DFT results

| formula | space group | case | theory | remark | result | experiment |
|---|---|---|---|---|---|---|
| Ag2GaSe2S | Cc | - | r²SCAN | - | Ag 4d PDOS per atom integrated over occupied states 9.7; occupied Ag 4d band centre relative to EF -3.52 eV; Ga 4s PDOS per atom integrated over occupied states 1.0; occupied Ga 4s band centre relative to EF -7.55 eV; Ga 4p PDOS per atom integrated over occupied states 1.7; Se 4p PDOS per atom integrated over occupied states 4.6 | - |
| cubic LiZrPdTl | No. 216 | - | r²SCAN | - | energy above hull (E_hull) 17 meV per atom; cohesive energy (E_coh) 3.82 eV atom⁻¹; mass density 9.69 g/cm3; SOC-corrected formation energy -0.482 eV atom⁻¹ | - |
| Ba2Ta6O15(TeO3)2 | C2/m | (20-1) surface, ending in half a plane of O over 3 O, from the bulk band edges | r²SCAN | - | conduction band minimum below the vacuum level 3.56 eV | - |
| rhombohedral ordered Ba0.25Ca0.75Si2 | No. 155 | - | HISS | - | bulk elastic modulus 68 GPa | - |
| hexagonal ordered Y2Sn0.5Ge0.5N | No. 187 | - | r²SCAN | - | density of states at the Fermi energy including spin-orbit interaction 0.27 per eV per atom | - |
| Sc2AuGa2 | P4/mbm | - | r²SCAN | - | Vzz at the Sc nucleus -2.93 ×10²¹ V/m²; asymmetry parameter η of the Sc EFG tensor 0.05; abs(CQ) for Sc 15.6 MHz; highest nuclear quadrupole resonance frequency of scandium 3.34 MHz; Vzz at the Ga nucleus -6.59 ×10²¹ V/m²; asymmetry parameter η of the Ga EFG tensor 0.13 | - |
| cubic NiAl(110)/A15 Nb3Te(110) interface | - | - | r2SCAN+rVV10 | - | work of separation W_sep 3.68 J/m2; shortest interatomic distance across the interface 2.42 angstrom; work function of NiAl minus that of Nb3Te 1.17 eV | - |
| monoclinic Cs2Tl2PtO6 | No. 12 | - | r²SCAN | - | energy above hull (E_hull) 0.0 meV per atom; cohesive energy (E_coh) 3.61 eV atom⁻¹; mass density 7.96 g/cm3; SOC-corrected formation energy -1.035 eV atom⁻¹ | - |
| tetragonal Pd2InBi | No. 123 | - | HSE | - | bandgap calculated with spin–orbit coupling (SOC) 0.00 eV | - |
| CaLaCu10 | Pmmm | - | r²SCAN | - | unscreened intraband plasma energy 4.67 eV; unscreened plasma energy (minimum over polarisation directions) 3.57 eV; lowest plasmon energy 8.04 eV; localised surface plasmon Q factor (−ε1/ε2) for 633 nm light 0.87; total solar absorptance of an opaque surface 29 %; visible light transmittance of a 10 nm film 39 % | - |
| ilmenite-type MgSnO3 | No. 148 | Al incorporated on the Sn sublattice, under the most favorable growth conditions for the defect | r2SCAN with HSE06 band edges | further charges may be stable | formation energy at the VBM for charge state 0 1.78 eV; formation energy at the VBM for charge state -1 3.61 eV | - |
| T2-phase Ta5GeB2 | - | - | r²SCAN | - | magnetic moment 0.00 μB/atom | - |
| hexagonal ordered ScSe0.25S0.75 | No. 194 | - | r²SCAN | - | average net Bader charge per Sc atom 1.61 e; average net Bader charge per Se atom -1.44 e; average net Bader charge per S atom -1.66 e | - |
| Sr3Al2O6 | I4/mmm | - | r²SCAN | - | E_f -3.18 eV atom⁻¹ | Sr3Al2O6 (Pa-3): formation enthalpy -3544.7 kJ/mol (298 K) |
| cubic Laves phase NdPt2(111)/trigonal ZrSe2(0001) | - | - | r2SCAN+rVV10 with HSE06 band edges | this method failed a lab check: a barrier's change between two metals on one substrate; 4f levels left out | φBn 0.155 eV; φBp 0.690 eV | - |
| triclinic C13H10BrN3O | No. 2 | - | r2SCAN+rVV10 | - | C 2p PDOS per atom integrated over occupied states 2.7; normalized first moment of the occupied C 2p projected density of states about the VBM -5.09 eV; H 1s PDOS per atom integrated over occupied states 0.7; normalized first moment of the occupied H 1s projected density of states about the VBM -5.98 eV; O 2p PDOS per atom integrated over occupied states 4.7; normalized first moment of the occupied O 2p projected density of states about the VBM -3.73 eV | - |